Computed values

Crystal, Space group, Method, Remark, Result
SrHfS₂, "P6₃/mmc, no. 194", r²SCAN+rVV10, -, conventional cell volume (8 atoms) 164.5 Å³; volume per atom 20.56 Å³
K₂CdSiS₄, "I-4, no. 82", r2SCAN, -, conventional cell volume (Z = 2) 421.4 Å³
Au₂RuO₆, "P-1, no. 2", r²SCAN+rVV10, -, cell volume 267.7 Å³; number of formula units Z 2
Sr₃Ag₂PdZn₃Ga₃, "Cm, no. 8", r2SCAN, -, cell volume V (Z = 2) 563.4 Å³; volume per atom 23.47 Å³
Ba₄Ca₂Bi₃, "I4/mmm, no. 139", r2SCAN, -, unit cell volume 1488 Å³; number of atoms in the cell 36
Ba3Al2GeSi, Imm2, PET-MAD-S 1.6 (machine-learned potential), -, unit-cell volume 443.7 Å³; number of atoms in the cell 14; volume per atom 31.70 Å³
W₅Os₃B₂C₅, "R3m, no. 160", r2SCAN, -, "conventional cell volume (hexagonal axes, 45 atoms) 480.6 Å³"
Ca₄Pd₄ZnHg, "C2/m, no. 12", HSE06, -, cell volume 447.7 Å³; number of atoms in the cell 20
PrPtSn, "F-43m, no. 216", r2SCAN, -, volume of the unit cell (Z = 4) 314.9 Å³; volume per atom 26.24 Å³
B2 MnPd, -, PBEsol, not the ground state, unit-cell volume (2 atoms) 28.98 Å³
Ba₃SrBi₄O₁₀, "Pmc2₁, no. 26", MACE-MPA-0 (machine-learned potential), -, unit cell volume 809.5 Å³; number of formula units Z 2
Cd₃Hg₂Se₄Te, "Cm, no. 8", Stillinger-Weber (force field), -, cell volume 579.3 Å³; number of atoms in the cell 20